DFT results

PET-MAD-S 1.6 (machine-learned potential) run on nickel ditelluride (Pa-3, #205), at the lattice parameters of PdTe2 finished: polycrystalline P-wave velocity = 2.736 km s⁻¹, isotropic aggregate V_S = 1.388 km s⁻¹, θ_D^el = 157.8 K